Computed values

Ba7BiW16O48 in P1 / r²SCAN+U / net moment m per formula unit: 17.00 Bohr magnetons
copper germanium telluride in Imm2 / r²SCAN+rVV10 / total spin moment: 0.00 μB per formula unit
(Br2)(NH3)2 in C2/m / r²SCAN+D4 / total magnetic moment: 0.00 μB per formula unit
Ge2VO6 in P42/mnm / r²SCAN+U / magnetic moment: 0.00 μB per formula unit
SiAs4Se8 in F-43m / r²SCAN+rVV10 / total magnetic moment per formula unit: 0.00 μB
Zr3RuW2Si3 in Amm2 / DFT (PBE) / total spin moment per formula unit: 0.13 μB
CuCo(PO4)2 in P2_1/m / r²SCAN+U / total spin moment: 0.00 μB per formula unit
D019 Fe3Ge in P63/mmc / DFT (PBEsol) / net moment per formula unit: 6.40 μB
La7Pt4As6 in R-3m / r2SCAN meta-GGA (remark: the magnetic order is undecided) / magnetic moment: 0.24 μB per formula unit
MgMn6Sn6 in P6/mmm / r2SCAN meta-GGA (remark: other calculations of this phase find no net moment) / total magnetic moment: 16.60 μB per formula unit
Sr2Mg2NiF10 in C2/m / PBE+U (remark: another spin order may be lower) / total spin moment per formula unit: 2.00 μB
Ti5MoSb2 in Pmmm / DFT (PBEsol) / net magnetic moment: 0.00 μB/formula unit
RbNaS in P6_3/mmc / r²SCAN+rVV10 / net moment: 0.00 μB/formula unit
MnCo2Pb3 in Cmmm / HSE06 hybrid DFT (remark: another spin order may be lower) / net moment per formula unit: 7.62 μB
Zr2Fe3Ni in R-3m / rVV10 (remark: not the ground state) / M_tot: 2.92 μB per formula unit
FeCoPdNi in Pmmm / DFT (PBEsol) (remark: another spin order may be lower) / total spin moment: 5.62 μB per formula unit
KSrYF6 in Imm2 / r2SCAN meta-GGA / total spin moment per formula unit: 0.00 μB
BaVO3 in P6_3/mmc / DFT (PBEsol) (remark: the magnetic order is undecided) / magnetic moment per formula unit: 0.87 μB
Li3CoF6 in R-3 / DFT (PBE) (remark: another spin order may be lower) / total magnetic moment: 2.00 μB/formula unit
Zn2In2NbN5 in P1 / r2SCAN meta-GGA / magnetic moment: 0.00 μB per formula unit
Fe2GaSb in P2_1 / DFT (PBEsol) (remark: another spin order may be lower) / magnetic moment per formula unit: 2.43 μB
Sc2TiFe2Ge3 in Cmcm / DFT (PBE) / net moment: 0.01 μB/formula unit
MnNiPdSe6 in P312 / HISS (remark: not the ground state) / total spin moment: 3.10 μB/formula unit
cubic boron nitride / HSE06+D3 / magnetic moment per formula unit: 0.00 μB
Fe3CoNi2 in C2/m / DFT (PBE) (remark: another spin order may be lower) / magnetic moment per formula unit: 10.55 μB
ScSnH in Pnma / r2SCAN meta-GGA / total spin moment: 0.00 μB per formula unit
LiSr2Mg2N3 in P3m1 / r²SCAN+rVV10 / magnetic moment per formula unit: 0.00 μB
ZrNCl in P4/nmm / r2SCAN meta-GGA / M_tot: 0.00 μB per formula unit
Mg4V2O7 in Cmce / PBE+U / total magnetic moment: 0.00 μB per formula unit
TlCdCrI6 in P312 / rSCAN (remark: another spin order may be lower) / magnetic moment: 3.00 μB per formula unit
Be3(SO4)2Cl2 in C222_1 / HSE06 hybrid DFT / total spin moment: 0.00 μB per formula unit
Sr3Sn2O3Te3 in R3m / r2SCAN meta-GGA / total spin moment per formula unit: 0.00 μB